First-principles data

Q: What does bond-order (force field) give for Cd3SeTe2 (I-4m2)?
A: The unit cell volume (Z = 2) is 380.7 Å³ and the volume per atom is 31.73 Å³.

Task: estimate the HSEsol result for Ir₄Ni₂Pd₃ (#71).
Answer: unit-cell volume 237.8 Å³, number of formula units Z 2 and volume per atom 13.21 Å³